First-principles data

SrYB2O6 [R-3] / MACE-MPA-0 (machine-learned potential) (remark: without LO-TO splitting) / top optical phonon 1084 cm-1
MoAl [Cmcm] / r²SCAN+SOC / volume 15.1 Å³/atom
Mg3Sc2O6 [R3m] / GGA-PBEsol / lowest optical phonon at the zone centre (negative if imaginary) 78.57 cm⁻¹ / mean electronic relative permittivity 3.703 / long-wavelength refractive index (mean over directions) 1.924 / birefringence (extraordinary less ordinary index) -0.065
BaV2Sb2 [P-1] / r2SCAN meta-GGA (remark: the magnetic order is undecided) / net moment 0.00 μB/atom
CdBe2Zn2Se5 [R3m] / HSE06 hybrid DFT / mean electron mass 0.16 m_e
LiNbRhTl [F-43m] / HSE06 hybrid DFT / volume 15.8 Å³/atom
HgAlF5 [Immm] / r2SCAN meta-GGA / energy above hull 46 meV/atom / cohesive energy 4.06 eV/atom / density 5.57 g/cm³ / formation energy with spin-orbit coupling -2.847 eV/atom
Na3Mg2SbSe6 [C2/m] / r2SCAN meta-GGA / distance to the next valence band 0.00 eV
YMgZn [P-62m] / r2SCAN meta-GGA / daylight through a 10 nm film 28 % / width of hyperbolic range 0.00 eV / mean interband ε2 from 800 to 2500 nm 35
Cs3ScSb2 [Ibam] / r²SCAN+rVV10 / energy above hull 0.0 meV/atom / cohesive energy 2.81 eV/atom / density 4.09 g/cm³ / formation energy with spin-orbit coupling -0.789 eV/atom
Rb3Ca2PbBr9 [P-3m1] / r²SCAN+rVV10 / electron mass (in the ab plane) 0.51 m_e / electron mass (along c) 7.7 m_e
Ca6Te5 [C2/m] / r²SCAN+rVV10 / mean electron mass 0.57 m_e
InSeCl [P3m1] / MS2 / mean electron mass 0.27 m_e
Ba4Ag2O [I4/mmm] / r2SCAN meta-GGA / states at the Fermi level 0.75 per eV per atom
BaCaGe [Pnma] / r²SCAN with spin–orbit coupling (remark: The undoped crystal's own electrons and holes change the coefficient by 10 μV/K or more up to 10¹⁹ per cm³ at 600 K and up to 10²⁰ at 900 K, and the second set's often at heavier doping and lower temperature too. Those values, of which some even have their sign reversed, hang on the gap, and on giving electrons and holes the same relaxation time. r2SCAN usually makes a gap too narrow. HSE06 gives these bands a gap of 0.68 eV) / undoped Seebeck coefficient (c, 300 K) -658 μV/K / undoped Seebeck coefficient (c, 600 K) -375 μV/K / undoped Seebeck coefficient (c, 900 K) -275 μV/K
(011)-oriented WRh surface [Pmma] / r2SCAN meta-GGA / surface energy 2.81 J/m2
PbMg3(CO3)4 [R32] / r2SCAN meta-GGA / electrons per atom (filled shells, O 2p) 4.9 / band centre from the valence band top (filled shells, O 2p) -3.63 eV
zinc-blende SiGe [F-43m], Sb on Si's site next to a vacancy of Ge, an ordered alloy / HSE06 hybrid DFT (remark: Sb_Si–v_Ge(0) can rearrange into a lower defect; Sb_Si–v_Ge can rearrange into a lower defect; v_Ge(-1) can rearrange into a lower defect) / binding energy (positive if they attract) (Sb_Si(+1) + v_Ge(-1) → Sb_Si–v_Ge(0)) 1.39 eV
Fe3CoPt6 [P21/m] / r2SCAN meta-GGA / sizes of spin moments (with spin-orbit coupling, Co) 2.22 μB / sizes of spin moments (with spin-orbit coupling, Pt) 0.42 μB / net spin moment (with spin-orbit coupling) 14.35 μB per formula unit
Ba2CaIn2As4 [C2/m], 300 K / r²SCAN+rVV10 / cubic forces at classical thermal displacements percent of harmonic 21 / four phonon percent of heat carrying phonons scattering 7 / tunnelling percent of conductivity 7
MgV2ZrO6 [R3], ferromagnetic (0001) sheets with alternating magnetization / GGA-PBEsol / theoretical band gap 0.00 eV
Ba2Re6S11 [R-3c] / r2SCAN meta-GGA / quadrupole coupling size (Re) 454 MHz / highest NQR line (Re) 127 MHz
AgIn8GaAl6O24 [Amm2] / r²SCANh / theoretical band gap with spin-orbit coupling 1.69 eV / energy above competing phases 59 meV/atom
CuMnS2 [Cm] / r2SCAN meta-GGA / volume 19.0 Å³/atom